First-principles data

Formula & Space group & Functional & Result & measured \\
\hline
monoclinic Cr$_{2}$P$_{5}$O$_{16}$ & P2/c, No. 13 & r2SCAN+U & computed least direct gap slope with log volume 0.43 eV; log moment slope with log volume 0.10; hydrostatic bulk modulus 45.2 GPa & - \\
tetragonal Ca$_{3}$MgTe$_{4}$ & P4/mmm, No. 123 & r2SCAN+rVV10 & computed least direct gap slope with log volume 2.90 eV; hydrostatic bulk modulus 43.3 GPa & - \\
tetragonal Pb$_{2}$ZrTiO$_{6}$ (PZT 50/50) & I4mm, No. 107 & r2SCAN meta-GGA & computed least direct gap slope with log volume 4.18 eV; hydrostatic bulk modulus 96.4 GPa & PbZr0.5Ti0.5O3 (alloy): bulk modulus = 76 GPa (ceramic, sample possibly porous) \\
BaV(SO4)2 & R-3 & r2SCAN+U & computed least direct gap slope with log volume -0.45 eV; log moment slope with log volume 0.00; hydrostatic bulk modulus 57.7 GPa & - \\
trigonal Ge$_{2}$As$_{2}$Se$_{5}$ & P-3m1, No. 164 & r2SCAN+rVV10 & computed least direct gap slope with log volume 1.46 eV; hydrostatic bulk modulus 41.1 GPa & - \\